Calculated properties

crystal	space group	case	method	remark	net moment [μB/atom]
Sc3Co2Ga9	Immm	-	r2SCAN	-	0.0
Au$_{5}$PtRuFe	Pmm2	-	r2SCAN	-	0.7
AgRhP$_{2}$O$_{8}$	C2/m	-	MS-PBEl	-	0.1
Al$_{2}$CuCl$_{8}$	P2$_{1}$/c	-	r2SCAN+U+rVV10	-	0.1
CuAgBr$_{4}$	C2/c	-	r2SCAN+rVV10	-	0.0
URb$_{2}$Cl$_{4}$F$_{2}$	C2/m	-	r2SCAN+U	-	0.2
Pb$_{2}$AlHf$_{5}$	I4/mcm	-	r2SCAN	-	0.0
alpha-O	C2/m	-	vdW-DF-cx	-	1.0
Cu$_{3}$Pd$_{3}$Mn	P6$_{3}$/m	-	r2SCAN	-	0.7
BeCo$_{2}$Ge	P-6m2	-	r2SCAN	-	0.0
CrRbF$_{3}$	C2/m	-	PBEsol	-	0.8
Pr2CuN3	Immm	-	PBEsol+U	-	0.6
Ti$_{4}$ON$_{3}$	Pm-3m	-	r2SCAN	-	0.0
MnLiTeO$_{6}$	P312	-	r2SCAN	-	0.2
VBa$_{2}$Se$_{4}$	P2$_{1}$/m	-	PBEsol	-	0.1
VNbCN	P-6m2	-	HSE06	-	0.3
Na2HgMnCl6	R3	spins ferromagnetic	HSE06	-	0.5
SnHfGeO$_{6}$	P4$_{2}$nm	-	r2SCAN	-	0.0
K6BiF12	R-3	-	r2SCAN	-	0.1
VWTa$_{2}$Te$_{8}$	P3m1	under biaxial strain of -1.6% in the (0001) plane	rev-vdW-DF2	doubtful	0.1
Cr$_{3}$P$_{4}$O$_{16}$	Cccm	-	r2SCAN+U+rVV10	-	0.3
FeGeTe$_{3}$	R3m	-	r2SCAN+rVV10	-	0.0
VSnF$_{4}$	C2/c	-	r2SCAN+U	-	0.0
MoTlNa$_{2}$F$_{6}$	P2$_{1}$/c	-	r2SCAN+U	-	0.3